{"formula": "RbZn2(BO3)Cl2", "sg": "R32", "xc": "r²SCAN", "remark": "signs depend on the cell's orientation", "second harmonic generation (SHG) coefficient d11 [pm/V]": -0.61}
{"formula": "AgGaSnSe4", "sg": "I-4", "xc": "r²SCAN", "remark": "signs depend on the cell's orientation", "second harmonic generation (SHG) coefficient d14 [pm/V]": 59.5, "second harmonic generation (SHG) coefficient d31 [pm/V]": -11.5}